Simulation summary

## La5Co3 (space group P-1)
r2SCAN meta-GGA results
log moment slope with log volume: 2.16
hydrostatic bulk modulus: 36.8 GPa

## ordered Ba0.5Sr2.5Mg2 (space group P4/mmm)
r2SCAN meta-GGA results
magnetisation: 0.004 T
spin polarisation at Fermi level: 4 %

## Be2Si2As3P (space group C2)
r2SCAN meta-GGA results
remark: signs depend on the cell's orientation
Pockels coefficient (r41): 0.63 pm/V
Pockels coefficient (r61): -0.61 pm/V
Pockels coefficient (r12): -0.59 pm/V
Pockels coefficient (r63): 0.58 pm/V
Pockels coefficient (r52): 0.57 pm/V
Pockels coefficient (r43): 0.52 pm/V

## C16H18O2 (space group C2/c)
r2SCAN+rVV10 results
energy above hull: 160 meV/atom
cohesive energy: 4.90 eV/atom
density: 1.26 g/cm³

## CsV2P5O16 (space group Pc)
r2SCAN+U results
theoretical least direct gap: 1.65 eV

## crystalline Sc on amorphous HfSiO4
r2SCAN with HSE06 band edges results
remark: a learned potential made the glass; doubtful
hole barrier: 5.151 eV

## Ba2Mg2B2TeO10 (space group Cmce)
r2SCAN meta-GGA results
gap slope with pressure: 41.0 meV/GPa
theoretical gap slope with log volume: -4.44 eV
theoretical least direct gap slope with log volume: -4.50 eV
hydrostatic bulk modulus: 108 GPa

## KBaPO4 (space group Pnma)
r2SCAN meta-GGA results
energy above hull: 0.0 meV/atom
cohesive energy: 5.41 eV/atom
density: 4.13 g/cm³
experimental value: KBaPO4 (Pnma): density 4.14 g/cm³ (Eu-doped)